Computed values

monoclinic WV2 (C2/m, #12) by DFT (r2SCAN) → volume of the conventional unit cell 85.06 Å³, number of formula units Z 2
orthorhombic CuAlWNb (Pmm2, #25) by BEEF-vdW → volume of the conventional unit cell 62.22 Å³, number of atoms in the cell 4
rhombohedral NbTi2ZrN4 (R3m, #160) by PET-OMAD-S (machine-learned potential) → volume of the conventional unit cell (hexagonal axes, Z = 3) 245.0 Å³
rhombohedral Al4CuCo2Ni (R-3m, #166) by DFT (r2SCAN) → volume of the conventional unit cell (hexagonal axes) 282.3 Å³, number of atoms in the cell 24
tetragonal SnRh2SrSb (P4/nmm, #129) by DFT (r2SCAN) → volume of the conventional unit cell (Z = 2) 219.9 Å³
monoclinic Ir2RhS4 (C2/m, #12) by r²SCAN+rVV10 → volume of the conventional unit cell (Z = 6) 669.1 Å³, volume per atom 15.93 Å³
monoclinic GeSi5 (C2/m, #12) by DFT (LDA) → volume of the conventional unit cell 482.6 Å³, number of formula units Z 4, volume per atom 20.11 Å³
Ba2LaNbO6 (R-3) by revTPSS → volume of the conventional unit cell (hexagonal axes, Z = 3) 490.4 Å³
Mo4SSe7 (Cm) by PET-OMAD-S+D3(BJ) (machine-learned potential) → volume of the conventional unit cell 441.2 Å³, number of formula units Z 2, volume per atom 18.38 Å³
MoTe2 (P-6m2) by DFT (LDA) → volume of the conventional unit cell (12 atoms) 294.2 Å³, volume per atom 24.52 Å³
rhombohedral SnGeSi6 (R3m, #160) by DFT (PBEsol) → volume of the conventional unit cell (hexagonal axes) 525.3 Å³, number of atoms in the cell 24
1T-SnSe2 (P-3m1) by optB88-vdW → volume of the conventional unit cell 82.09 Å³, number of atoms in the cell 3
rhombohedral Sc2K2GeSe5 (R3m, #160) by r²SCAN+rVV10 → volume of the conventional unit cell (hexagonal axes, 30 atoms) 755.4 Å³, volume per atom 25.18 Å³
CsK2HSe2O8 (Cm) by vdW-DF-cx → volume of the conventional unit cell (Z = 2) 469.4 Å³, volume per atom 16.76 Å³
monoclinic Pd3Ni5Si2Ge6 (Pm, #6) by DFT (r2SCAN) → volume of the conventional unit cell (16 atoms) 225.2 Å³
rhombohedral cesium cyanide (R3m, #160) by r²SCAN+rVV10 → volume of the conventional unit cell (hexagonal axes) 219.0 Å³, number of atoms in the cell 9
trigonal WTa5CN5 (P3m1, #156) by DFT (PBEsol) → volume of the conventional unit cell (Z = 1) 127.5 Å³
Nb2CN (Imm2) by DFT (PBE) → volume of the conventional unit cell 89.83 Å³, number of atoms in the cell 8, volume per atom 11.23 Å³
tetragonal BeFe4As2 (I4/mcm, #140) by DFT (r2SCAN) → volume of the conventional unit cell 355.6 Å³, number of formula units Z 4
InF (Pm-3m) by WC → volume of the conventional unit cell 34.52 Å³, number of atoms in the cell 2
monoclinic AlGaSbP (Pm, #6) by DFT (PBEsol) → volume of the conventional unit cell 389.0 Å³, number of formula units Z 4
monoclinic SnGeSi5C3 (Cm, #8) by PET-MAD-S 1.6 (machine-learned potential) → volume of the conventional unit cell (Z = 2) 299.9 Å³
tetragonal Ga4PAs2Sb (I-42m, #121) by GFN1-xTB (tight binding) → volume of the conventional unit cell 395.5 Å³, number of atoms in the cell 16
Heusler LuNi2Sn (Fm-3m) by DFT (r2SCAN) → volume of the conventional unit cell 255.0 Å³, number of formula units Z 4, volume per atom 15.94 Å³
tetragonal Zn5HfSc4 (P4/mmm, #123) by DFT (r2SCAN) → volume of the conventional unit cell 182.9 Å³, number of formula units Z 1
orthorhombic tetraarsenic triselenide (Pnma, #62) by r²SCAN+rVV10 → volume of the conventional unit cell 793.5 Å³, number of formula units Z 4, volume per atom 28.34 Å³
CsTlCdTiO4 (I-4) by DFT (LDA) → volume of the conventional unit cell (Z = 2) 286.9 Å³, volume per atom 17.93 Å³
orthorhombic HfNiSe4 (Pnma, #62) by r²SCAN+rVV10 → volume of the conventional unit cell (Z = 4) 529.2 Å³
RbSbO3 (R-3) by r²SCAN+rVV10 → volume of the conventional unit cell (hexagonal axes) 489.6 Å³, number of atoms in the cell 30, volume per atom 16.32 Å³
VTaP2 (Pmc21) by r²SCAN+SOC → volume of the conventional unit cell 118.5 Å³, number of atoms in the cell 8
orthorhombic CuSrBaAs2 (Cmc2_1, #36) by BEEF-vdW (remark: doubtful: it relaxed to a cell whose proportions differ from the given one's by over 8%) → volume of the conventional unit cell (20 atoms) 602.7 Å³
rock-salt SnSe (Fm-3m) by DFT (PBE) → volume of the conventional unit cell 221.0 Å³, number of atoms in the cell 8, volume per atom 27.62 Å³